Computed values

With DFT (r2SCAN), we obtain for a neutral Sr vacancy in SrRh2As2 (space group I4/mmm) (Sr-rich) a defect formation energy without geometry optimisation of 2.53 eV and a ΔM_tot of 0.0 μB.